First-principles data

| compound | space group | system | functional | remark | result |
|---|---|---|---|---|---|
| Sr₂UAmO₆ | #14 | - | HSE06 hybrid DFT | - | computed bandgap energy 2.89 eV |
| amorphous SnO₂–In₂O₃–Ga₂O₃–ZnO (50.3 mol% SnO₂, 15.5 mol% In₂O₃, 13.5 mol% Ga₂O₃, 20.6 mol% ZnO) | - | - | r2SCAN+rVV10 | a learned potential made the glass | specific heat capacity in the harmonic approximation at 500 K 0.469 J/(g K); specific heat capacity in the harmonic approximation at 600 K 0.484 J/(g K) |
| CdGa₄As₄Se | #160 | O atom occupying an As lattice site (OAs), 3a site (0, 0, 0.05), most favorable growth conditions for the defect | r2SCAN with HSE06 band edges | - | defect formation energy of the +1 charge state for EF at the valence band edge 1.46 eV; defect formation energy of the 0 charge state for EF at the valence band edge 2.50 eV; defect formation energy of the -1 charge state for EF at the valence band edge 3.06 eV |
| BaCa₂Ga₂ | #139 | - | r2SCAN meta-GGA | - | EFG tensor eigenvalue Vzz for Ba 12.6 ×10²¹ V/m²; Ba quadrupolar asymmetry parameter ηQ 0.00; magnitude of CQ(Ba) 71.8 MHz; highest pure quadrupole resonance frequency of barium 35.9 MHz; EFG tensor eigenvalue Vzz for Ca -0.21 ×10²¹ V/m²; Ca quadrupolar asymmetry parameter ηQ 0.00 |
| TaCuGa2 | I4/mmm | - | r2SCAN meta-GGA | - | E_form 0.06 eV atom⁻¹ |
| Fm-3m NaBr(100) on Fm-3m MgO(100), fit 2 | - | - | r2SCAN+rVV10 with HSE06 band edges | - | band offset VBM(NaBr) − VBM(MgO) -0.555 eV; band offset CBM(NaBr) − CBM(MgO) -1.91 eV |
| LaPdHgGa₂ | #119 | - | r2SCAN meta-GGA | - | lowest Γ-point phonon frequency excluding acoustic modes (imaginary reported as negative) 38.72 cm-1 |
| (1 0 0) Mg₄PdAl surface | #97 | 6.7 Å thick film | DFT-LDA | doubtful | average DOS within approximately ±0.2 eV of the Fermi level 0.429 states/eV per atom |
| Ba₃CoO₅ | #140 | - | r2SCAN+U | has imaginary modes; without LO-TO splitting | ω_max(Γ) 707 cm-1 |
| TiSeS | #186 | - | r2SCAN+rVV10 | - | exfoliation energy (E_exf) 19.0 meV/Å^2; E_exf per atom 66 meV atom⁻¹; exfoliation energy for a more favorable stacking order 20.0 meV/Å^2; monolayer density of states at the Fermi level 0.13 per eV per atom; valence–conduction band overlap in the monolayer 0.06 eV |
| BeHgZn₂S₄ | #160 | -0.75% [11̄00] uniaxial strain | r2SCAN meta-GGA | without LO-TO splitting | ω_max(Γ) 598 cm-1 |
| VNi₃(112) (I4/mmm)/TbPO₄(110) (I4₁/amd) | - | - | r2SCAN+rVV10 with HSE06 band edges | this method failed a lab check: a barrier's change between two metals on one substrate; 4f levels left out | electron injection barrier 3.11 eV; hole injection barrier 4.80 eV |
| RbTlZnBr₄ | #11 | - | r2SCAN+rVV10 | - | energy separation between the two highest valence bands 0.00 eV |
| Mg₃Cd₂ | #12 | - | PET-MAD-S 1.6 (machine-learned potential) | - | frequency of the highest optical mode at Γ in the computed cell 289.6 cm-1 |
| In2F3 | P-1 | - | r2SCAN meta-GGA | - | bandgap pressure coefficient αP 16.7 meV/GPa; computed band gap volume deformation potential -0.47 eV; computed volume deformation potential of the minimum direct band gap 2.84 eV; K 28.3 GPa |
| Mg₁₁Rh₂ | #217 | - | r2SCAN meta-GGA | - | E_form -0.24 eV atom⁻¹ |